Calculated properties

Compound & Space group & Method & Result \\
\hline
hexagonal CdSe (0001)A/cubic PbSe (111) heterojunction & - & r2SCAN+rVV10 with HSE06 band edges & valence band offset E$_v$(CdSe) − E$_v$(PbSe) -1.13 eV; conduction band offset E$_c$(CdSe) − E$_c$(PbSe) 0.0208 eV \\
Y$_4$SnTe$_4$ (yttrium tin telluride) & C2/m & HSE06 + SOC & Seebeck coefficient at zero doping and T = 300 K -38 uV/K; Seebeck coefficient at zero doping and T = 600 K -51 uV/K; Seebeck coefficient at zero doping and T = 900 K -55 uV/K \\
SnGe$_3$ (tin germanide) & P$\bar{4}$m2 & DFT-r2SCAN & direction-averaged coefficient of linear thermal expansion (CLTE) at 300 K 6.8 10⁻⁶/K; mean CLTE, 300 K to 1000 K 7.4 10⁻⁶/K; fully quasi-harmonic thermal expansion coefficient at 300 K 7.0 10⁻⁶/K; electronic part of the thermal expansion 0.1 10⁻⁶/K; mean Gruneisen coefficient γ(300 K) 0.81; thermal pressure coefficient at 300 K 1.2 MPa/K \\
Sc$_2$MgAl intermetallic & P4/mmm & DFT-r2SCAN & bare Drude plasma energy 4.07 eV; minimum unscreened plasma energy over polarizations 4.01 eV; lowest-energy plasmon 13.19 eV; plasmonic quality factor −ε$_1$/ε$_2$ at 633 nm 0.08; solar absorptance α$_s$ (opaque) 45 %; VLT (10 nm film) 23 % \\